Simulation summary

Compound  Space group  Method  Result
trigonal AgY₃Zn₂  P3̄m1  r2SCAN  average volume per atom 23.1 Å^3/atom
tetragonal AsCu₂GaSe₄  I4̄2m  r2SCAN shifted to the HSE06 gap  computed absorption onset energy minus bandgap 0.66 eV; direct-transition absorption onset at α = 10 × 10⁴ cm⁻¹ 1.63 eV; α_direct at λ = 589 nm 40 per μm; photovoltaic efficiency limit of a 0.5 μm film from direct optical transitions 8.3 %
cubic Al₁₆Hf₆Pt₇  Fm3̄m  r2SCAN  mean Bader charge on hafnium atoms 1.16 e; mean Bader charge on platinum atoms -4.61 e; mean Bader charge on aluminum atoms 1.58 e
tetragonal AlIn₂NP₂  I4̄m2  HSE06  lowest zone-centre optic mode frequency (negative when imaginary) 97.43 cm⁻¹